Calculated properties

CsCl-type RhIn, (110)-plane biaxial strain: -0.5% | OFR2 | electronic density of states near the Fermi level (within about 0.2 eV) 0.596 states/eV per atom | average Fermi velocity 3.823 10⁵ m/s | E_strained − E_unstrained 1.493 meV per atom | ⟨σ∥⟩ (tension positive) -1.249 GPa
CrPt2 (space group Cm, monoclinic) | DFT (PBEsol) (remark: doubtful) | electronic density of states near the Fermi level (within about 0.2 eV) 1.149 states/eV per atom | spin polarization ratio near the Fermi energy 0.92 % | largest single-site spin moment (m_max) 2.336 Bohr magnetons
TiNbV4 (space group F-43m), on the lattice of TiNbCr4 | SCAN | electronic density of states near the Fermi level (within about 0.2 eV) 1.565 states/eV per atom
Ni3GeS4 (space group Pmm2, orthorhombic) | AM05 | electronic density of states near the Fermi level (within about 0.2 eV) 0.764 states/eV per atom
Ru2CoSn (space group F-43m, cubic) | DFT (PBEsol) (remark: doubtful) | electronic density of states near the Fermi level (within about 0.2 eV) 1.295 states/eV per atom | spin polarization ratio near the Fermi energy 0.23 %
LaAgMgGa4 (space group P4/mmm, tetragonal) | HSE12s | electronic density of states near the Fermi level (within about 0.2 eV) 0.377 states/eV per atom | Hill shear modulus 37.59 GPa | modulus of elasticity (Hill average) 93.45 GPa | c11 103.8 GPa | c12 25.91 GPa | c13 37.70 GPa
Nb2ReTe6 (space group C2/m) | r²SCAN+D3(BJ) | electronic density of states near the Fermi level (within about 0.2 eV) 0.340 states/eV per atom
YZnRhGe2 (100) surface (space group I-4m2, tetragonal), 4.0 Å thick layer | rMS-RPBEl | electronic density of states near the Fermi level (within about 0.2 eV) 0.491 states/eV per atom
WMoRuNi (space group Pmm2, orthorhombic) | DFT (r2SCAN) | electronic density of states near the Fermi level (within about 0.2 eV) 0.916 states/eV per atom | average Fermi velocity 3.540 10⁵ m/s | isotropically averaged Drude plasma energy 5.377 eV | mean ρ0 × λ over crystal directions 7.588 10⁻¹⁶ Ω m²
Mo8Cr (space group I4/mmm, tetragonal), (001)-plane biaxial strain: -2% | DFT (r2SCAN) | electronic density of states near the Fermi level (within about 0.2 eV) 0.581 states/eV per atom | ⟨σ∥⟩ (tension positive) -12.15 GPa
Mg3Ti2Ru (space group P4/mmm, tetragonal) | DFT (r2SCAN) | electronic density of states near the Fermi level (within about 0.2 eV) 0.959 states/eV per atom | isotropically averaged Drude plasma energy 3.117 eV | in-plane Drude plasma frequency 3.531 eV | ħω_p,c 2.053 eV | mean ρ0 × λ over crystal directions 15.45 10⁻¹⁶ Ω m² | in-plane ρ0 × λ (⊥ c) 12.28 10⁻¹⁶ Ω m²
ErAuCu4 (space group F-43m, cubic), (001)-plane biaxial strain: +1.2% | DFT (PBEsol) | electronic density of states near the Fermi level (within about 0.2 eV) 1.405 states/eV per atom | spin polarization ratio near the Fermi energy -57.00 % | largest single-site spin moment (m_max) 2.592 Bohr magnetons | E_strained − E_unstrained 2.327 meV per atom | ⟨σ∥⟩ (tension positive) 2.034 GPa
GaB3N3P (space group Amm2, orthorhombic) | AM05 | electronic density of states near the Fermi level (within about 0.2 eV) 0.322 states/eV per atom
Ti2MoGe6 (space group C222, orthorhombic), using the V2MoGe6 cell parameters | hybrid DFT (HSE06) | electronic density of states near the Fermi level (within about 0.2 eV) 0.229 states/eV per atom
IrGe2 (space group Fm-3m, cubic) | hybrid DFT (HSE06) | electronic density of states near the Fermi level (within about 0.2 eV) 0.359 states/eV per atom | average Fermi velocity 8.433 10⁵ m/s
Ba3As (space group R-3m), (11-20) surface, 9.2 Å film | DFT (r2SCAN) | electronic density of states near the Fermi level (within about 0.2 eV) 1.052 states/eV per atom
SnPt2S2Se4 (space group P3m1, trigonal) | LDA+SOC | electronic density of states near the Fermi level (within about 0.2 eV) 0.143 states/eV per atom
Ni3Sn (space group P6_3/mmc, hexagonal), (10-10)-plane biaxial strain: +0.8% | DFT (PBEsol) | electronic density of states near the Fermi level (within about 0.2 eV) 0.602 states/eV per atom | E_strained − E_unstrained 1.655 meV per atom | ⟨σ∥⟩ (tension positive) 2.579 GPa
Pt2AgAu5 (space group I4/mmm, tetragonal), uniaxial [110] strain of -3%, laterally clamped | r²SCAN+rVV10 | electronic density of states near the Fermi level (within about 0.2 eV) 0.382 states/eV per atom
CoSn2 (space group I4/mcm) | hybrid DFT (HSE06) | electronic density of states near the Fermi level (within about 0.2 eV) 0.244 states/eV per atom
SrCd2Bi2 (space group P-3m1) | hybrid DFT (HSE06) | electronic density of states near the Fermi level (within about 0.2 eV) 0.036 states/eV per atom | Hill shear modulus 17.13 GPa | modulus of elasticity (Hill average) 44.32 GPa | νH 0.294 | aggregate compressional wave velocity VP 2.815 km/s | transverse wave speed cT in a polycrystalline solid 1.521 km/s
PdPt3In4 (space group Im-3m, cubic), +1.5% uniaxial strain parallel to [110] | SCAN+rVV10 | electronic density of states near the Fermi level (within about 0.2 eV) 0.320 states/eV per atom
Ca2Os2Ge2C (space group C2/m, monoclinic), [010]–[001] shear strain: +2.4% | r²SCAN+SOC | electronic density of states near the Fermi level (within about 0.2 eV) 0.332 states/eV per atom
AlZnSbO (space group P4/nmm, tetragonal) | DFT (PBEsol) | electronic density of states near the Fermi level (within about 0.2 eV) 0.354 states/eV per atom